Calculated properties

Crystal & Space group & Case & experiment & Theory & Remark & Result \\
\hline
zinc gold oxide (Zn₂Au₂O₃) & No. 141 & - & - & r²SCAN & - & volumetric mass density 9.68 g/cm3; formation energy ΔE_cp relative to the most competing phases 162 meV atom⁻¹; cohesive energy E_c 3.44 eV atom⁻¹ \\
paramontroseite O₂V & - & +2% biaxial strain in the (001) plane, other dimensions held & - & optPBE-vdW & - & density of states within about 0.4 eV of the Fermi energy 0.586 states/eV per atom; near-E_F spin polarization 94.30 %; maximum local spin moment 1.054 μ_B; strain energy E_s 5.905 meV atom⁻¹; average in-plane normal stress (+ tensile, − compressive) 4.722 GPa \\
calcium platinum phosphide (Ca₆PtP₂) & No. 189 & - & - & r2SCAN+rVV10 & - & imaginary part of the interband dielectric function at 0.5 eV 1.8; imaginary part of the interband dielectric function at 0.75 eV 2.3; imaginary part of the interband dielectric function at 1 eV 6.6; imaginary part of the interband dielectric function at 1.25 eV 11; imaginary part of the interband dielectric function at 1.5 eV 13; imaginary part of the interband dielectric function at 2 eV 9.2 \\
AgZnGa intermetallic & No. 107 & - & - & r²SCAN & - & electric field gradient (EFG) V_zz at silver nuclei -6.59 ×10²¹ V/m²; asymmetry parameter of the electric field gradient at Ag 0.00; electric field gradient (EFG) V_zz at zinc nuclei -3.91 ×10²¹ V/m²; asymmetry parameter of the electric field gradient at Zn 0.00; Zn NQCC (absolute value) 11.5 MHz; position of the highest-frequency peak in the zinc NQR spectrum 3.46 MHz \\
BaAgAuSe2 & Cmme & electrons & - & r2SCAN + spin-orbit coupling & The undoped crystal's own electrons and holes change the coefficient by 10 μV/K or more up to 10¹⁸ per cm³ at 900 K, and the second set's often at heavier doping and lower temperature too. Those values hang on the gap, and on giving electrons and holes the same relaxation time. r2SCAN usually makes a gap too narrow. HSE06 gives these bands a gap of 1.26 eV & peak thermoelectric power factor per relaxation time at 300 K for a thermopower magnitude of 100 μV/K or more 13 ×10¹⁰ W/(m K² s) \\
C₇H₉CuNO₇P₂ & No. 2 & - & - & r2SCAN+rVV10 & - & energy above the convex hull 208 meV atom⁻¹; cohesive energy E_c 4.86 eV atom⁻¹; volumetric mass density 2.35 g/cm3 \\
Ru₃Cu₂Co₇ intermetallic & No. 156 & - & - & PET-OMat-S (machine-learned potential) & - & min. optical phonon freq. at Γ (imag. as negative) 33.57 cm-1 \\
I4₁md TaAs(001)/Fm3̄m Au(110), fit 4 & - & - & - & r2SCAN+rVV10 & - & shortest distance across the interface 2.63 angstrom; Φ(film) − Φ(substrate) -0.721 eV \\
BaSn₂Bi₂ intermetallic & No. 166 & - & - & r2SCAN+rVV10 & - & imaginary part of the interband dielectric function at 3 eV 22; imaginary part of the interband dielectric function at 5 eV 2.3 \\
Fd-3m Ge(110) on I-42d CuInSe2(110) & - & - & - & r2SCAN+rVV10 & - & interfacial work of separation 1.53 J/m^2; shortest distance across the interface 2.34 angstrom; interface dipole Δ 0.0403 eV \\
AlB7N8 & P3m1 & +0.5% biaxial strain in the (0001) plane & - & HSE06+BSE & - & lowest direct exciton binding energy 0.823 eV; first bright exciton energy E_X 5.389 eV; BSE refractive index at 589 nm 2.153 \\
CoCu₆Al intermetallic & No. 166 & (112̄0)-oriented surface, 10.1 Å film & - & HISS & - & magnetic moment 0.23 μ_B/atom \\
Hf4Ni3Rh & Pmm2 & - & - & r²SCAN & - & ħω_p 3.47 eV; rms electron group velocity at E_F 3.38 ×10⁵ m/s; interconnect figure of merit ρλ 14.8 ×10⁻¹⁶ Ω m²; min. plasma freq. 3.34 eV; maximum plasma frequency 3.56 eV; best-axis ρλ 14.4 ×10⁻¹⁶ Ω m² \\
cerium nickel carbide (CeNiC₂) & No. 38 & - & - & r2SCAN+D4, Reuss's bound, as under hydrostatic pressure & - & bulk elastic modulus 138 GPa \\
NaCl-type LaS & - & - & Debye temperature 276 K (NaCl type, calorimetric, from specific heat at helium temperatures) & r2SCAN+rVV10 & metallic, and in good metals electrons carry most of the heat & electronic thermal conductivity at 300 K from the Wiedemann–Franz law (r2SCAN) 43 W/(m K); Pugh's ratio B/G 2.08; speed of sound (longitudinal) 5.06 km s⁻¹; S-wave velocity V_S 2.74 km s⁻¹; average sound velocity 3.06 km s⁻¹; θ_Debye 311 K; minimal lattice thermal conductivity (k_min) 0.68 W/(m K) \\
H₂KS₂Tl & No. 87 & - & - & r²SCAN & - & nearest-neighbour H–S distance 1.35 angstrom; nearest-neighbour Tl–S distance 3.17 angstrom; nearest-neighbour K–S distance 3.24 angstrom \\
ClMnO₃ & No. 36 & - & - & r2SCAN+rVV10 & - & formation energy -0.97 eV atom⁻¹ \\
Fm3̄m ScS(100)/F4̄3m GaSb(100), fit 2 & - & - & - & r2SCAN+rVV10 & - & shortest distance across the interface 2.72 angstrom; interface dipole Δ -1.58 eV \\
arsenic-tellurium-selenium glass (50 at.% As, 16 at.% Te and 34 at.% Se) & - & - & - & r2SCAN with HSE06's shift & a learned potential made the glass & refractive index at 1550 nm 3.303 \\
Mn1.5Ca0.5SiO4 & Pnma & random alloy & - & r2SCAN+U & - & mean magnitude of m_s(Mn) inside atomic spheres 4.25 μ_B \\
titanium nickel germanide (TiNiGe) & No. 62 & (100)-oriented surface, Ti termination above Ni & - & r²SCAN & - & E_vac − E_F 2.93 eV \\
radium cobalt nitride (RaCo₂N₂) & No. 140 & - & - & r²SCAN & - & electric field gradient (EFG) V_zz at nitrogen nuclei 2.66 ×10²¹ V/m²; asymmetry parameter of the electric field gradient at N 0.94; N NQCC (absolute value) 1.31 MHz; position of the highest-frequency peak in the nitrogen NQR spectrum 1.29 MHz \\
TaMnIrPt intermetallic & No. 47 & (100)-oriented surface, TaPt termination above MnIr & - & r²SCAN & - & E_vac − E_F 4.71 eV \\
Ti4PN3 & P63/mmc & - & - & r²SCAN & - & formation energy -1.73 eV atom⁻¹ \\